First-principles data

a learned potential (on structures that it relaxed and DFT didn't) predicts that Si2B11P [Cm] (ion: B, by: vacancy, charge: 0, directions: 1) (remark: here with no correction for the supercell's size) has a migration barrier for B by vacancies in a neutral cell along the easiest path, by a learned potential of 3.08 eV.